Computed values

When orthorhombic ScHfNi₂ in Amm2, #38 is calculated with DFT-r2SCAN, the unit cell volume (8 atoms) is 128.6 Å³.

When tetragonal MoCu₈ in I4/mmm, #139 is calculated with GFN1-xTB (tight binding), the unit-cell volume is 279.1 Å³ and the number of atoms in the cell is 18.

When cubic LiYPtSn in F4̄3m, #216 is calculated with PET-OMat-S+D3(BJ) (machine-learned potential), the unit cell volume is 292.4 Å³ and the number of formula units Z is 4.

We ran DFT-r2SCAN on cubic SrRuO3 in Pm-3m (remark: doubtful) and found that its unit cell volume (Z = 1) is 61.74 Å³.

We ran MACE-MPA-0 (machine-learned potential) on Mg2MoO5 in Cmcm and found that its unit cell volume is 396.7 Å³, its number of formula units Z is 4 and its volume per atom is 12.40 Å³.

We ran SevenNet-l3i5 (machine-learned potential) on trigonal Sn₂GeSiO₈ in P3, #143 and found that its volume of the conventional unit cell is 248.6 Å³ and its number of formula units Z is 1.

We ran rVV10 on skutterudite IrAs₃ and found that its cell volume V is 655.7 Å³ and its number of formula units Z is 8.

We ran DFT-HSE06 on CrPt2 in Cm (remark: doubtful) and found that its unit cell volume is 184.3 Å³, its number of formula units Z is 4 and its volume per atom is 15.36 Å³.